First-principles data

Task: estimate the r2SCAN+U result for Co3(BO3)2 (cobalt orthoborate) in #18.
Answer: net spin moment 0.0 μ_B/atom

Task: estimate the r²SCAN result for a neutral silver-on-zinc antisite (Ag_Zn) (next to 2 Ag, 1 La and 11 Zn) in LaAg2Zn10 in #2 (26-atom cell).
Answer: D(E) averaged from about 0.4 eV below to about 0.4 eV above E_F 0.372 states/eV per atom

Task: estimate the r2SCAN+rVV10 shifted to the HSE06 gap result for C6H10N4 in #14.
Answer: index of refraction along b at a wavelength of 589 nm 1.65, principal index of refraction at λ = 589 nm with vibration direction 44° from c 1.71 and refractive index at 589 nm for light polarized at 14° to a 1.95

Task: estimate the r²SCAN result for Föppl-structure lithium peroxide.
Answer: energy above the convex hull 0.0 meV atom⁻¹, E_coh 3.74 eV per atom and density 2.39 g/cm³
As measured, it has a density of 2.31 g/cm³ (hexagonal, 298 K).

Task: estimate the r²SCAN result for AgAu2Zn3 in #65.
Answer: real part of the dielectric function at 633 nm -14 and optical dielectric constant (imaginary part, 633 nm) 9.5

Task: estimate the r²SCAN result for BaPdIn4 in #51.
Answer: Im ε_inter at ħω = 3 eV 10 and Im ε_inter at ħω = 5 eV 4.7

Q: What does r²SCAN give for MgSiP2 (magnesium silicon phosphide) in #33 (at 300 K)?
A: The frequency below which phonons contribute 50% of κ_L in 100 nm grains is 101 cm-1 and the frequency below which phonons contribute 90% of κ_L in 100 nm grains is 236 cm-1.

Task: estimate the r2SCAN+SOC result for holes in BaMgS2 in #59.
Answer: thermopower at 600 K for a doping level of 1e+18 cm⁻³ 691 uV/K, thermopower at 600 K for a doping level of 1e+19 cm⁻³ 494 uV/K, thermopower at 600 K for a doping level of 1e+20 cm⁻³ 313 uV/K and thermopower at 600 K for a doping level of 1e+21 cm⁻³ 174 uV/K

Q: What does LAK give for Al2LaCu in #216?
A: The formation enthalpy is -0.2 eV per atom.

Q: What does r²SCAN give for Ca3Zn3Si in #12?
A: The unscreened Drude plasma energy is 3.09 eV, the lowest bare plasma energy over all polarisations is 2.07 eV, the lowest plasmon energy ħω_pl is 12.14 eV, the plasmonic FOM (−Re ε/Im ε) at 633 nm is 0.09, the fraction of incident sunlight absorbed by an opaque specimen is 44 % and the visible light transmittance of a 10 nm film is 34 %.

Task: estimate the r2SCAN+SOC result for holes in tetragonal CsPb2Cl5.
Answer: thermopower at 900 K for a doping level of 1e+18 cm⁻³ 808 uV/K, thermopower at 900 K for a doping level of 1e+19 cm⁻³ 610 uV/K, thermopower at 900 K for a doping level of 1e+20 cm⁻³ 411 uV/K and thermopower at 900 K for a doping level of 1e+21 cm⁻³ 208 uV/K

Task: estimate the r2SCAN+SOC result for holes in SrGeO3 in P-1 (remark: The holes are so heavy that they may hop rather than move in bands, which the calculation assumes).
Answer: thermopower at 300 K for a doping level of 1e+18 cm⁻³ 729 uV/K, thermopower at 300 K for a doping level of 1e+19 cm⁻³ 530 uV/K, thermopower at 300 K for a doping level of 1e+20 cm⁻³ 332 uV/K and thermopower at 300 K for a doping level of 1e+21 cm⁻³ 128 uV/K

Task: estimate the r²SCAN result for Cu3PuSe3 in #148.
Answer: mean Bader effective charge Q_B of Cu 0.38 e, mean Bader effective charge Q_B of Pu 1.61 e and mean Bader effective charge Q_B of Se -0.92 e

Q: What does r²SCAN give for LaMgH5 in #63?
A: The energy above the convex hull is 19 meV atom⁻¹, the E_coh is 2.96 eV per atom and the density is 4.04 g/cm³.

Task: estimate the rev-vdW-DF2 result for Mo2VSe2Te4 in #156.
Answer: highest spin magnetic moment among all atomic sites 0.890 μ_B

Task: estimate the r2SCAN+rVV10 result for BaCa2SbAs in P4mm.
Answer: arsenic 4s occupation number per atom 1.8, band center ε_4s − E_VBM of occupied As states -8.97 eV, arsenic 4p occupation number per atom 5.0 and band center ε_4p − E_VBM of occupied As states -0.84 eV

Task: estimate the r2SCAN shifted to the HSE06 gap result for Na4CuAuP2 in #12.
Answer: theoretical blueshift of the absorption onset from the bandgap 0.28 eV, optical absorption edge at 10 μm⁻¹ (direct transitions only) 1.49 eV and ideal solar cell efficiency η (thickness L = 0.5 μm, direct absorption) 26.4 %

Task: estimate the r²SCAN result for TlCr4VS8 in Cm.
Answer: formation enthalpy -1.0 eV per atom

Q: What does r²SCAN give for CaMn2P2 in #164?
A: The energy above the convex hull is 0.0 meV atom⁻¹, the E_coh is 4.05 eV per atom and the density is 3.62 g/cm³.

Task: estimate the PET-OMat-S+D3(BJ) (machine-learned potential) result for CsCaSb in P4/nmm.
Answer: lowest ω_opt(Γ) (< 0 if imaginary) 46.78 cm-1, average κ_L at 300 K 1.605 W m-1 K-1, lattice thermal conductivity perpendicular to the c axis at 300 K 1.953 W m-1 K-1, c-axis κ_lat at 300 K 0.910 W m-1 K-1 and average lattice thermal conductivity of the isotopically pure crystal at 300 K 1.625 W m-1 K-1

Task: estimate the r2SCAN+U+rVV10 shifted to the HSE06 gap result for Cs2MoBr2Cl4 in #139.
Answer: long-wavelength refractive index 1.93, high-frequency relative permittivity 3.74, refractive index at a wavelength of 589 nm 2.04, Δn (long-wavelength limit) 0.017, optical birefringence at 589 nm 0.065 and optical absorption edge at 1 μm⁻¹ (direct transitions only) 2.86 eV

Task: estimate the r2SCAN with HSE06 band edges result for a rhenium substitutional on tungsten (Re_W) in ZnWN2 in #194 (in equilibrium with the phases into which the crystal would decompose) (remark: further charges may be stable).
Answer: E_form at the VBM (q = +1) 1.83 eV and E_form at the VBM (q = 0) 2.78 eV

Q: What does HSE12 give for Ti2TaAl in Fm-3m?
A: The D(E) averaged from about 0.2 eV below to about 0.2 eV above E_F is 0.738 states/eV per atom and the Fermi velocity averaged over the Fermi surface is 4.509 10⁵ m/s.

Q: What does HSE give for Li5USe5 in C2/m?
A: The theoretical band gap is 1.9 eV.